Simulation summary

| compound | symmetry | method | result |
|---|---|---|---|
| trigonal Ti2PtSe6 | P-31m | r2SCAN+rVV10 | conventional cell volume 201.9 Å³; number of atoms in the cell 9; volume per atom 22.43 Å³ |
| monoclinic Li2MoO3(TeO3) | P21/c | LAK | conventional cell volume (40 atoms) 502.0 Å³ |
| hexagonal TiTaSi2 | P-6m2 | DFT-PBEsol | unit cell volume (4 atoms) 60.50 Å³ |
| YAuAl3 | Pnma | DFT-r2SCAN | unit cell volume 386.6 Å³; number of formula units Z 4 |
| monoclinic InGa3Al4As8 | C2 | PET-OMAD-S (machine-learned potential) | volume of the conventional unit cell 751.6 Å³; number of formula units Z 2; volume per atom 23.49 Å³ |
| Ruddlesden-Popper Ba3Zr2S7 | P42/mnm | rev-vdW-DF2 | conventional cell volume (Z = 4) 1272 Å³ |
| monoclinic Nb4Ir3Pt | P2/m | DFT-r2SCAN | unit cell volume 127.4 Å³; number of atoms in the cell 8 |
| Ta | Im-3m | DFT-PBEsol | unit cell volume 35.31 Å³; number of atoms in the cell 2 |